Simulation summary

- Fe2B7 (space group Pbam, no. 55): r2SCAN (remark: the magnetic order is undecided) magnetic moment 0.00 μB/formula unit
- Co3Cu2Be2Ga2 (space group I4/mmm): r2SCAN magnetic moment 0.00 μB/formula unit
- La4GeSe3 (space group I4/mmm, no. 139): r2SCAN magnetic moment 0.00 μB/formula unit
- NiGeTeO6 (space group P-31c, no. 163): r2SCAN+U magnetic moment 0.00 μB/formula unit
- LaCrO3 (space group Pnma): r2SCAN+U magnetic moment 0.00 μB/formula unit
- Ba3Cu2RuO9 (space group P-3m1): r2SCAN magnetic moment 1.82 μB/formula unit
- Tl4Sb2Te5 (space group R-3m, no. 166): r2SCAN+rVV10 magnetic moment 0.00 μB/formula unit
- CoNi3P2 (space group Ibam, no. 72): r2SCAN magnetic moment 0.00 μB/formula unit